With r²SCAN, we obtain for cubic Cs2TaBr6 [Fm-3m] a Poisson's ratio (Voigt–Reuss–Hill average) of 0.268, a longitudinal sound speed in the polycrystalline material of 2.068 km/s, a transverse elastic wave velocity in the polycrystal of 1.165 km/s and a θD^el of 117.5 K.
Calculations on cubic NbOs3 [Pm-3m] with r²SCAN yield a Poisson's ratio (Voigt–Reuss–Hill average) of 0.278, a longitudinal sound speed in the polycrystalline material of 5.627 km/s, a transverse elastic wave velocity in the polycrystal of 3.121 km/s and a θD^el of 420.6 K.
With PBEsol, we obtain for cubic LiGaC4N4 [P-43m] a Poisson's ratio (Voigt–Reuss–Hill average) of 0.439, a longitudinal sound speed in the polycrystalline material of 4.520 km/s, a transverse elastic wave velocity in the polycrystal of 1.486 km/s and a θD^el of 183.3 K.
Calculations on cubic KTaO3 (initial space group: Pm-3m) with LDA yield a Poisson's ratio (Voigt–Reuss–Hill average) of 0.245, a longitudinal sound speed in the polycrystalline material of 7.453 km/s, a transverse elastic wave velocity in the polycrystal of 4.329 km/s and a θD^el of 618.2 K. As measured, it has a Poisson's ratio of 0.27 and a Debye temperature of 594 K (cubic perovskite, from elastic constants).
With PBEsol, we obtain for TaMoIrPt [Pmmm] a Poisson's ratio (Voigt–Reuss–Hill average) of 0.268, a longitudinal sound speed in the polycrystalline material of 5.400 km/s, a transverse elastic wave velocity in the polycrystal of 3.039 km/s and a θD^el of 406.7 K.
Calculations on cubic Hf7AlN2 [Fm-3m] (keeping the Ti7AlN2 lattice) with HSE06 yield a Poisson's ratio (Voigt–Reuss–Hill average) of 0.329, a longitudinal sound speed in the polycrystalline material of 5.962 km/s, a transverse elastic wave velocity in the polycrystal of 3.011 km/s and a θD^el of 417.2 K.